Simulation summary

According to HSE06, ordered HfSe₁.₅S₁.₅ [Pm] has a calculated band gap of 1.28 eV.
At the r2SCAN level, Nb₃Si [I-4] (T = 300 K) shows a frequency below which heat is carried (50%) of 58 cm-1 and a frequency below which heat is carried (90%) of 132 cm-1.
At the HSE06 level, orthorhombic La₂TiO₅ shows a calculated least direct gap of 5.26 eV and a calculated band gap with spin-orbit coupling of 5.12 eV.
At the r2SCAN+U and HSE06 level, BaLaMnNbO6 [P1] (remark: signs depend on the cell's orientation) shows a piezoelectric strain coefficient (d21) of -3.2 pC/N, a piezoelectric strain coefficient (d22) of 6.6 pC/N, a piezoelectric strain coefficient (d23) of 0.4 pC/N, a piezoelectric strain coefficient (d24) of -4.6 pC/N, a piezoelectric strain coefficient (d25) of -0.5 pC/N and a piezoelectric strain coefficient (d26) of 0.4 pC/N.
At the PBEsol level, Mn₃Fe [Pm-3m] shows a density of states within about 0.2 eV of the Fermi level of 1.490 states/eV per atom, a mean Fermi velocity of 3.141 10⁵ m/s, a shear modulus (Hill average) of 153.8 GPa, a Young's modulus (Hill average) of 396.8 GPa, an elastic constant C11 of 443.4 GPa and an elastic constant C12 of 249.8 GPa.
At the r2SCAN level, TaCo₃ [I4/mmm] shows a largest atomic moment of 1.63 μB, a magnetisation of 0.63 T, a size of the spin polarisation at Fermi level of 60 % and a lead of parallel spins over the best other order of 48 meV per magnetic atom.
According to LAK, ZnScGaSe₂STe [P1] (remark: doubtful: it includes the strain energy of another functional's geometry) has an energy of mixing from ZnScGaSe3Te and ZnScGaS3Te in the P1 structure of 3.974 meV/atom.
According to r2SCAN, CaRu2CP [Cmcm] has an absorption of a small sphere in water (400 to 700 nm) of 13 μm²/μm³ and an absorption of a small sphere in water (700 to 1350 nm) of 7.7 μm²/μm³.
According to r2SCAN, Sr₂Pd₄GaAs₃ [P-4m2] has a bulk modulus of 94 GPa.
According to PBEsol, Mo₂Ir [I4/mmm] has a resistivity from phonons at 300 K (in the basal plane) of 9.551 μΩ cm, a resistivity from phonons at 300 K (along c) of 15.64 μΩ cm, an electron-phonon coupling constant λ of 0.399 and an electrons' mean free path at 300 K of 9.047 nm.
According to r2SCAN+rVV10, InAsSe [P2₁/m] has a density of 5.47 g/cm³, an energy above competing phases of 50 meV/atom, a cohesive energy of 3.21 eV/atom and a states at Fermi level of 0.01 per eV per atom.
At the HSE06 level, GeSnO [P3m1] shows a calculated band gap of 0.00 eV.
At the r2SCAN level, Fe4Ni3Pd [Pmma] shows a calculated band gap of 0.00 eV.
According to r2SCAN+rVV10, C₁₉H₁₆O₂ [P2₁] has an energy above hull of 213 meV/atom, a cohesive energy of 5.19 eV/atom and a density of 1.32 g/cm³.
At the r2SCAN level, Zr₂CoIrBi₂ [Pm] shows an energy above hull of 15 meV/atom, a cohesive energy of 5.22 eV/atom, a density of 11.19 g/cm³ and a formation energy with spin-orbit coupling of -0.534 eV/atom.
At the DD-RSH-CAM level, an arsenic-on-nitrogen substitution in AlN (remark: further charges may be stable) shows an emission width at 300 K (electron capture at charge +1) of 0.59 eV.
According to r2SCAN, ZnTe6O13 [R-3] (at 300 K) has a lattice thermal conductivity within one 100 nm grain (a) of 1.2 W/(m K), a lattice thermal conductivity within one 100 nm grain (b) of 1.2 W/(m K) and a lattice thermal conductivity within one 100 nm grain (c) of 0.91 W/(m K).
At the r2SCAN+rVV10 level, hexagonal Ti (0001) deposited on cubic LaH₂ (111) shows a work of separation of 2.33 J/m², a shortest distance across of 1.99 Å and a contact potential of 2.10 eV.
At the HSE06 + SOC level, holes in ScAl2CON [R-3m] shows a Seebeck coefficient at 900 K (doping 1e+18 per cm³) of 556 μV/K, a Seebeck coefficient at 900 K (doping 1e+19 per cm³) of 414 μV/K, a Seebeck coefficient at 900 K (doping 1e+20 per cm³) of 216 μV/K and a Seebeck coefficient at 900 K (doping 1e+21 per cm³) of 44 μV/K.
According to LDA (VWN), TaRh₂B₄ [Immm] has a density of states within about 0.2 eV of the Fermi level of 0.220 states/eV per atom.
According to r2SCAN, TiMnFePt [F-43m] (remark: doubtful) has an elastic constant C12 of 135.1 GPa, an elastic constant C44 of 85.37 GPa, a largest spin moment on one atom of 3.735 μB, an orbital moment of the most magnetic element of 0.027 μB, a Poisson's ratio (Hill average) of 0.335 and a longitudinal speed of sound in a polycrystal of 4.742 km/s.
At the r2SCAN level, EuSbBS4 [Pnma] shows a field gradient Vzz (Eu) of -4.08 ×10²¹ V/m², a field gradient's asymmetry (Eu) of 0.69, a quadrupole coupling size (Eu) of 89.1 MHz, a highest NQR line (Eu) of 24.8 MHz, a field gradient Vzz (Sb) of -28.7 ×10²¹ V/m² and a field gradient's asymmetry (Sb) of 0.43.
According to r2SCAN + SOC, holes in TmAuGe [P6₃mc] (remark: The undoped crystal's own electrons and holes change the coefficient by 10 μV/K or more up to 10²⁰ per cm³ at 300 K, up to 10²⁰ at 600 K and up to 10²⁰ at 900 K, and the second set's often at heavier doping and lower temperature too. Those values, of which some even have their sign reversed, hang on the overlap, and on giving electrons and holes the same relaxation time. r2SCAN can close a real gap) has a Seebeck coefficient at 300 K (doping 1e+18 per cm³) of -39 μV/K, a Seebeck coefficient at 300 K (doping 1e+19 per cm³) of -37 μV/K, a Seebeck coefficient at 300 K (doping 1e+20 per cm³) of -17 μV/K and a Seebeck coefficient at 300 K (doping 1e+21 per cm³) of 18 μV/K.
At the r2SCAN level, K₂Zn₂Be₂Si₃O₁₁ [Imma] (T = 300 K) shows a cubic forces at classical thermal displacements percent of harmonic of 14, a four phonon percent of heat carrying phonons scattering of 23 and a tunnelling percent of conductivity of 20.
According to LDA, Be4Br6ICl [P1] has a formation energy of -1.28 eV/atom.
According to r2SCAN, TaFe4Au [F-43m] (remark: doubtful) has a bulk modulus of 163 GPa.
At the r2SCAN+U level, KCrO₂ [P6₃/mmc] shows a hole mass (in the ab plane) of 3.6 m_e.
According to r2SCAN, CaPtAl₃ [Pnma] has a nearest neighbours (Pt–Al) of 2.44 Å and a nearest neighbours (Ca–Pt) of 3.13 Å.
At the PBEsol level, a neutral germanium-on-silicon antisite (site 1 of 4) in ordered Sn₀.₅Ge₀.₅Si₂N₄ [Pm] (28-atom supercell, referenced to the pure elements) shows a formation energy of 2.19 eV.
According to r2SCAN, B-Ta₂O₅ ((100) biaxial strain, ε = -2%) has a hole mass (harmonic mean over directions) of 3.784 m_e, an energy relative to the unstrained cell of 9.786 meV/atom and a mean in-plane stress, positive in tension of -6.347 GPa.
At the r2SCAN level, ordered Ba₀.₅Ca₀.₅Ag₂ [P6/mmm] (remark: metallic, and in good metals electrons carry most of the heat) shows an electronic thermal conductivity by Wiedemann Franz at 300 K of 53 W/(m K), a bulk over shear modulus of 2.50, a longitudinal sound speed of 3.23 km/s, a transverse sound speed of 1.65 km/s, a mean sound speed of 1.85 km/s, a Debye temperature of 185 K and a minimum lattice thermal conductivity of 0.41 W/(m K).
At the r2SCAN+rVV10 level, C₁₀H₂₀Cl₂N₄Pd [P2₁/c] shows a mean Bader charge (N) of -1.27 e, a mean Bader charge (H) of 0.05 e, a mean Bader charge (Pd) of 0.73 e, a mean Bader charge (C) of 0.45 e and a mean Bader charge (Cl) of -0.58 e.